## Rh₄AuGa₃ [No. 123]
r2SCAN meta-GGA results
unit cell volume: 113.3 Å³
number of formula units Z: 1

## LiCa₄GaAs₄ [No. 8]
r2SCAN meta-GGA results
unit cell volume: 483.2 Å³
number of atoms in the cell: 20

## Ag₃ICl₂Br₆ [No. 12]
r2SCAN meta-GGA results
unit cell volume (24 atoms): 707.5 Å³
volume per atom: 29.48 Å³

## Ti3Mo2N6 [R-3m]
r2SCAN meta-GGA results
unit cell volume (hexagonal axes): 341.6 Å³
number of atoms in the cell: 33

## LaBiIn₂O₆ [No. 44]
r2SCAN meta-GGA results
unit cell volume (Z = 2): 280.9 Å³
volume per atom: 14.04 Å³

## Ti₂Al₃ [No. 83]
r2SCAN meta-GGA results
unit cell volume: 158.9 Å³
number of formula units Z: 2

## ordered ZnS₀.₄Se₀.₄Te₀.₂ [No. 44]
SevenNet-l3i5 (machine-learned potential) results
unit cell volume (20 atoms): 466.7 Å³

## BSF [No. 186]
r2SCAN+rVV10 results
unit cell volume: 81.66 Å³
number of formula units Z: 2
volume per atom: 13.61 Å³

## MgCd3Te4 [P-43m]
optB86b-vdW results
unit cell volume: 278.7 Å³
number of atoms in the cell: 8

## Bi₁₃As₂ [No. 12]
r2SCAN+rVV10 results
unit cell volume (30 atoms): 991.8 Å³

## ZnWF6 [R-3]
DFT (PBE) results
unit cell volume (hexagonal axes): 343.2 Å³
number of formula units Z: 3

## LaNiSb₂ [No. 129]
r2SCAN meta-GGA results
unit cell volume: 197.2 Å³
number of formula units Z: 2